| crystal | symmetry | method | remark | electronic heat capacity coefficient γ [mJ/(mol K²)] |
|---|---|---|---|---|
| NiIr2Si6 | P-3m1, trigonal | PBEsol+DMFT | - | 5.211 |
| NbMoSe4 | Pmma, orthorhombic | PBEsol+DMFT | - | 9.600 |
| Sn2TiSe6 | R-3, rhombohedral | PBEsol+DMFT | doubtful: differences from other cells or methods may come from unequal k-meshes, smearings or other settings | 2.160 |
| Ni2AgSn | P63/mmc | PBEsol+DMFT | - | 7.756 |